DFT results

At the r2SCANh level, La12Bi3PaO28 [C2/m] shows a unit cell volume of 1408 Å³ and a number of atoms in the cell of 88.
At the PET-MAD-S 1.6 (machine-learned potential) level, hexagonal K2NaAs [P6_3/mmc] shows a unit cell volume (8 atoms) of 258.6 Å³ and a volume per atom of 32.33 Å³.
At the PET-OMAD-S (machine-learned potential) level, rhombohedral Pb3Ge6C [R3m] shows a unit cell volume (hexagonal axes, Z = 3) of 656.9 Å³.
According to r2SCAN+D3(BJ), monoclinic ZrTaNbMoS8 [Cm] has a unit cell volume of 474.3 Å³ and a number of atoms in the cell of 24.
At the LDA level, rhombohedral InBAs2 [R3] shows a unit cell volume (hexagonal axes, Z = 9) of 779.4 Å³ and a volume per atom of 21.65 Å³.
At the GFN1-xTB (tight binding) level, Al3PAs2 [P3m1] shows a unit cell volume of 129.1 Å³, a number of formula units Z of 1 and a volume per atom of 21.52 Å³.
According to r²SCAN, orthorhombic NaAlVO4 [Cmc2_1] has a unit cell volume of 263.8 Å³, a number of formula units Z of 4 and a volume per atom of 9.420 Å³.
According to BEEF-vdW, GdN [Fm-3m] has a unit cell volume of 126.0 Å³ and a number of formula units Z of 4.
According to r²SCAN, rhombohedral Ga2CO [R-3m] has a unit cell volume (hexagonal axes) of 264.9 Å³, a number of atoms in the cell of 24 and a volume per atom of 11.04 Å³.
According to PBE, cubic ReTeS [F-43m] has a unit cell volume (Z = 16) of 1056 Å³.
According to PBEsol, tetragonal MgSn4Se5 [I4/m] has a unit cell volume (20 atoms) of 510.0 Å³.
According to r²SCAN, A15 Ti3Ir has a unit cell volume of 125.3 Å³ and a number of atoms in the cell of 8.